Computed values

PET-MAD-S 1.6 (machine-learned potential) predicts that Ti3TaMg2C2 in P3m1 has a volume of the unit cell (Z = 1) of 121.4 Å³. r2SCAN+rVV10 predicts that PdAs2 in Pa-3 has a volume of the unit cell of 216.7 Å³ and a number of formula units Z of 4. PBE predicts that half-Heusler YNiSb has a unit cell volume of 257.6 Å³ and a number of formula units Z of 4. PBE predicts that MgSnAs₂ in R3m has a cell volume V (hexagonal axes, Z = 3) of 342.9 Å³. r²SCAN gives CaMgNF in I4̄m2 a cell volume (16 atoms) of 214.4 Å³ and a volume per atom of 13.40 Å³. HSE06 gives Be₂AlGaSi₂N₆ in P1 a unit-cell volume of 109.1 Å³ and a number of formula units Z of 1. r2SCAN+rVV10 predicts that Be₅Te₃Se₂ in I4̄m2 has a unit cell volume of 403.6 Å³ and a number of formula units Z of 2. r²SCAN predicts that Mn₅Ga₂Si in I4/mmm has a volume of the conventional unit cell of 205.0 Å³ and a number of atoms in the cell of 16. r²SCAN gives wurtzite ZnSe in P63mc a unit-cell volume of 90.97 Å³ and a number of atoms in the cell of 4. PBE predicts that Ta₂Ni₂Os in P4/mmm has a cell volume V of 144.1 Å³ and a number of atoms in the cell of 10. r²SCAN gives La₂CoCuGa₆ in P4mm a cell volume V (10 atoms) of 190.1 Å³. r2SCAN+rVV10 gives CaSm16Zn7Sb32 in I-42m a cell volume (112 atoms) of 3054 Å³. PBE gives Zr2N2O in P1 a unit cell volume (20 atoms) of 260.1 Å³. PBEsol predicts that ordered PbS₀.₅Se₀.₅ in I4₁/amd has a cell volume of 433.2 Å³ and a number of atoms in the cell of 16. GFN1-xTB (tight binding) gives InAlP₂ in P3m1 a conventional cell volume of 95.25 Å³ and a number of formula units Z of 1. PBEsol+D3(BJ) gives NaBi₂ in Fd3̄m a volume of the conventional unit cell (Z = 8) of 759.6 Å³.